Calculated properties

| compound | space group | system | theory | result | measured |
|---|---|---|---|---|---|
| Na2ZrF6 | P-62m | - | GGA-PBEsol | min. optical phonon freq. at Γ (imag. as negative) 53.67 cm-1; average high-frequency dielectric constant 2.436; n_avg (long-wavelength limit, mean over directions) 1.561; Δn (ne − no) 0.059 | - |
| YInSe3 | P21/m | - | r2SCAN meta-GGA | min. optical phonon freq. at Γ (imag. as negative) 23.69 cm-1; average high-frequency dielectric constant 5.845; n_avg (long-wavelength limit, mean over directions) 2.418 | - |
| moissanite-6H (SiC) | - | +2% equibiaxial strain in (11-20) | GGA-PBEsol | min. optical phonon freq. at Γ (imag. as negative) 137.0 cm-1; average high-frequency dielectric constant 7.290; n_avg (long-wavelength limit, mean over directions) 2.700 | unstrained SiC (6H, P63mc): electronic permittivity = 6.52, refractive index = 2.7 |
| NaO2Cl | C2/c | uniaxial [001] strain of +1% | r²SCAN+D3(BJ) | min. optical phonon freq. at Γ (imag. as negative) 82.10 cm-1; average high-frequency dielectric constant 2.596; n_avg (long-wavelength limit, mean over directions) 1.611 | - |